Calculated properties

compound & space group & system & functional & ΔE$_f$ [eV atom⁻¹] \\
\hline
trigonal Na$_2$Be$_2$SbAs & P$\bar{3}$m1 & 2 + 2 superlattice & r2SCAN & -0.38 \\